Q: What does r2SCAN give for IrCo2Al3 (space group P4/mmm)?
A: The cell volume per atom is 12.1 Å^3/atom.

Q: What does r2SCAN with HSE06 band edges give for oxygen-site fluorine (F_O) in tetragonal BaCu2O2 (space group No. 141)?
A: The (+/0) charge transition level above the VBM is 1.70 eV, the (+/0) charge transition level below the CBM is 0.88 eV, the (0/-) charge transition level above the VBM is 1.94 eV and the (0/-) charge transition level below the CBM is 0.65 eV.